First-principles data

crystal	symmetry	theory	remark	energy relative to the composition-weighted average of Fr$_3$HF$_2$ and Cs$_3$HF$_2$ in their P$\bar{3}$m1 forms [meV atom⁻¹]
Fr3Cs3H2F4	C2/m	HSE	doubtful: it includes the strain energy of another functional's geometry	1.397